First-principles data

At the PBEsol level, a neutral vacancy on the Co sublattice (V_Co) in tetragonal Zr2CoZn [P4/mmm, no. 123] (32-site supercell, all Δμ = 0 relative to the elemental phases) shows an E_f of 1.39 eV.